| Crystal | Space group | Theory | Result |
|---|---|---|---|
| AlScMgO4 | Imma | DFT (r2SCAN) | elastic constant C44 126 GPa; elastic constant C55 118 GPa; elastic constant C66 90.4 GPa |
| Pd5SiSb | P4/mmm | DFT (r2SCAN) | elastic constant C11 228 GPa; elastic constant C12 162 GPa; elastic constant C13 125 GPa; elastic constant C33 234 GPa; elastic constant C44 47.5 GPa; elastic constant C66 87.8 GPa |
| Bi5Sr8As | I-4 | r2SCAN+rVV10 | elastic constant C16 -3.6 GPa |
| Li2NaBP2O8 | P-1 | DFT (r2SCAN) | elastic constant C24 -1.3 GPa; elastic constant C25 4.0 GPa; elastic constant C26 -5.5 GPa; elastic constant C34 -16.9 GPa; elastic constant C35 -31.0 GPa; elastic constant C36 -8.7 GPa |